First-principles data

TaRuRhGa (I-4m2) by DFT-r2SCAN -> unit cell volume 117.4 Å³, number of atoms in the cell 8
VWB4 (Pmmm) by PET-MAD-S 1.6 (machine-learned potential) -> unit cell volume (6 atoms) 49.32 Å³, volume per atom 8.220 Å³
platinum silicide (PtSi) (Fm-3m) by DFT-PBE -> unit cell volume 128.8 Å³, number of atoms in the cell 8, volume per atom 16.10 Å³
9R-ZnS (R3m) by DFT-r2SCAN -> unit cell volume (hexagonal axes, Z = 9) 352.4 Å³, volume per atom 19.58 Å³